With DFT-PBE, we obtain for NaB2F7 [#5] a magnetic moment of 0.00 μB per formula unit.

With hybrid DFT (HSE06), we obtain for Mn2BaSbAs [#107] (remark: not the ground state; doubtful: it relaxed to a cell whose proportions differ from the given one's by over 8%) a net magnetic moment of 9.90 μB/formula unit.

With DFT-PBEsol, we obtain for U2PN2 [I4/mmm] (remark: another spin order may be lower) a total spin moment of 2.77 μB per formula unit.

Calculations on VTiSTe3 [#156] with r2SCAN+rVV10 (remark: another spin order may be lower) yield a total magnetic moment per formula unit of 1.43 μB.

With DFT (r2SCAN), we obtain for Cu4Si3 [Amm2] a magnetic moment of 0.00 μB per formula unit.

Calculations on Au3Cs3P2 [#166] with r2SCAN+rVV10 yield a total spin moment of 0.00 μB/formula unit.

With DFT (r2SCAN), we obtain for Be2ErSi2 [#139] (remark: 4f moments left out) a total magnetic moment of 0.00 μB per formula unit.

With HSE06+D3, we obtain for SrIn2SiSeS5 [P31] a total magnetic moment per formula unit of 0.00 μB.

With r2SCAN+rVV10, we obtain for PdSiS3 [C2/m] a net magnetic moment of 0.00 μB/formula unit.

With DFT-PBE, we obtain for LaNdH6 [R-3m] (remark: another spin order may be lower) a magnetic moment of 3.10 μB/formula unit.

With DFT-PBE, we obtain for NiPdPtFe [#47] a net moment per formula unit of 4.65 μB.

With r2SCAN+rVV10, we obtain for PbCdSiS4 [Fdd2] a net moment of 0.00 μB/formula unit.

With DFT (r2SCAN), we obtain for Au3LuO6 [#12] a net magnetic moment of 0.00 μB per formula unit.

With rev-vdW-DF2, we obtain for alpha-VIr [Cmmm] a magnetic moment of 0.00 μB/formula unit.

Calculations on CrMgCa2O6 [#14] with r2SCAN+U yield a magnetic moment of 0.00 μB/formula unit.

Calculations on Fe4P5O13 [#2] with vdW-DF2 (remark: not the ground state; doubtful: the cells may be in different spin or electronic states, so their differences needn't come from the stated change) yield a total magnetic moment per formula unit of 17.42 μB.

With DFT (r2SCAN), we obtain for MnFe5CoGe [Cm] (remark: another spin order may be lower) a net moment per formula unit of 17.43 μB.

Calculations on Na2Al2Si3O10 [P-1] with DFT (r2SCAN) yield a total magnetic moment of 0.00 μB per formula unit.

With DFT (r2SCAN), we obtain for Mo3Fe3CH2 [#227] a total spin moment of 7.68 μB/formula unit.

Calculations on In2MgCu2S5 [#8] with hybrid DFT (HSE06) yield a M_tot of 0.00 μB per formula unit.

With DFT (r2SCAN), we obtain for URhGa5 [P4/mmm] a magnetic moment of 0.00 μB/formula unit.

With LAK, we obtain for ZnPd2Ni [#225] (remark: other calculations of this phase find no net moment) a total spin moment per formula unit of 0.94 μB.

With DFT (r2SCAN), we obtain for In4Pt5Th2 [#139] a magnetic moment per formula unit of 0.00 μB.

With r2SCAN+U, we obtain for FeTlSbF6 [#1] a net magnetic moment of 4.00 μB/formula unit.